Al3GaN4 (P-4m2, tetragonal), +1% uniaxial strain parallel to [001]; PBEsol; lowest zone-center optical phonon frequency (negative if imaginary): 181.1 cm^-1
AgIn (P-6m2); PBE+D3(BJ); lowest zone-center optical phonon frequency (negative if imaginary): 76.38 cm^-1
AlB2-type hafnium diboride; r2SCAN; lowest zone-center optical phonon frequency (negative if imaginary): 446.5 cm^-1; phonon-limited basal-plane resistivity at 300 K: 4.704 μΩ cm; phonon-induced electrical resistivity in the c direction at 300 K: 5.688 μΩ cm; electron-phonon mass enhancement parameter λ: 0.135; electron mean free path at 300 K: 45.95 nm; vs experiment: resistivity 8.8 μΩ cm (293 K)
CCaS3 (R-3c, rhombohedral); PBEsol; lowest zone-center optical phonon frequency (negative if imaginary): -72.20 cm^-1; ⟨ε∞⟩: 5.071; directionally averaged long-wavelength refractive index: 2.252
B2NP (P-4m2, tetragonal); PET-MAD-S 1.6+D3(BJ) (machine-learned potential); lowest zone-center optical phonon frequency (negative if imaginary): 278.8 cm^-1
GeSi (R-3m, rhombohedral), -1% uniaxial strain parallel to [11-20]; Tersoff (force field); lowest zone-center optical phonon frequency (negative if imaginary): 125.7 cm^-1
cubic lanthanum dihydride, biaxial ε∥ = +2%, (001) plane; PBE; lowest zone-center optical phonon frequency (negative if imaginary): 770.4 cm^-1
Al2N4ScY (R3m, rhombohedral); PBEsol; lowest zone-center optical phonon frequency (negative if imaginary): 130.9 cm^-1